DFT results

We ran r2SCAN on Ag$_{2}$Pd$_{3}$Y in Cmmm and found that its worst-axis ρ$_{0λ}$ is 22.4 ×10⁻¹⁶ Ω m².
When Sr3LaCd4 in P4/mmm is calculated with r2SCAN, the worst-axis ρ$_{0λ}$ is 30.5 ×10⁻¹⁶ Ω m² and the current spin polarization is -9 %.
We ran r2SCAN on AuLaH in P4/nmm and found that its worst-axis ρ$_{0λ}$ is 18.7 ×10⁻¹⁶ Ω m².
We ran r2SCAN on In$_{6}$Fe$_{6}$Sc in Immm and found that its worst-axis ρ$_{0λ}$ is 21.2 ×10⁻¹⁶ Ω m² and its current spin polarization is 57 %.
We ran r2SCAN on W$_{4}$V$_{3}$Ti in Pmmm and found that its worst-axis ρ$_{0λ}$ is 8.07 ×10⁻¹⁶ Ω m².
When Ir$_{6}$RuMn$_{2}$ in P-1 is calculated with r2SCAN, the worst-axis ρ$_{0λ}$ is 18.7 ×10⁻¹⁶ Ω m².
We ran r2SCAN on InMgSc$_{3}$ in Cmcm and found that its worst-axis ρ$_{0λ}$ is 38.1 ×10⁻¹⁶ Ω m² and its current spin polarization is 1 %.
We ran r2SCAN on FeCoPt in P63/mmc and found that its worst-axis ρ$_{0λ}$ is 18.0 ×10⁻¹⁶ Ω m² and its current spin polarization is 68 %.
When TiMn3Rh4 in P4/mmm is calculated with r2SCAN, the worst-axis ρ$_{0λ}$ is 55.4 ×10⁻¹⁶ Ω m².
When CuSrGe in P-6m2 is calculated with r2SCAN, the worst-axis ρ$_{0λ}$ is 37.9 ×10⁻¹⁶ Ω m².
When EuMnOTe2 in C2/m is calculated with r2SCAN, the worst-axis ρ$_{0λ}$ is 44.5 ×10⁻¹⁶ Ω m² and the current spin polarization is 25 %.
When Au$_{5}$La$_{2}$Ge$_{3}$ in Ibam is calculated with r2SCAN, the worst-axis ρ$_{0λ}$ is 23.4 ×10⁻¹⁶ Ω m².
When In$_{2}$AgBa$_{2}$ in C2/m is calculated with r2SCAN, the worst-axis ρ$_{0λ}$ is 53.1 ×10⁻¹⁶ Ω m².
When La5PtZn2 in Pbam is calculated with r2SCAN, the worst-axis ρ$_{0λ}$ is 30.6 ×10⁻¹⁶ Ω m².
We ran r2SCAN on In$_{2}$Ni$_{2}$Mg in P2$_{1}$/m and found that its worst-axis ρ$_{0λ}$ is 16.8 ×10⁻¹⁶ Ω m².
We ran r2SCAN on SnGa$_{8}$Zn$_{2}$ in Cmmm and found that its worst-axis ρ$_{0λ}$ is 14.5 ×10⁻¹⁶ Ω m².
We ran r2SCAN on ZnSc$_{3}$O in P6$_{3}$/m and found that its worst-axis ρ$_{0λ}$ is 70.3 ×10⁻¹⁶ Ω m² and its current spin polarization is 76 %.
We ran r2SCAN on La3Ni2Pt7 in R-3m and found that its worst-axis ρ$_{0λ}$ is 24.2 ×10⁻¹⁶ Ω m² and its current spin polarization is 1 %.
We ran r2SCAN on In$_{5}$Ru$_{2}$Sc$_{4}$ in P2/m and found that its worst-axis ρ$_{0λ}$ is 20.3 ×10⁻¹⁶ Ω m².
When Pt$_{2}$Ni$_{13}$ in P-1 is calculated with r2SCAN, the worst-axis ρ$_{0λ}$ is 12.8 ×10⁻¹⁶ Ω m² and the current spin polarization is 60 %.
When Ag8InSn2 in C2/m is calculated with r2SCAN, the worst-axis ρ$_{0λ}$ is 17.1 ×10⁻¹⁶ Ω m².
We ran r2SCAN on NbRuO$_{4}$ in I4$_{1}$md and found that its worst-axis ρ$_{0λ}$ is 298 ×10⁻¹⁶ Ω m² and its current spin polarization is -100 %.
When AlAu$_{3}$Sr$_{2}$ in Pmm2 is calculated with r2SCAN, the worst-axis ρ$_{0λ}$ is 21.0 ×10⁻¹⁶ Ω m².
We ran r2SCAN on Sc6SbS5 in C2/m and found that its worst-axis ρ$_{0λ}$ is 22.5 ×10⁻¹⁶ Ω m².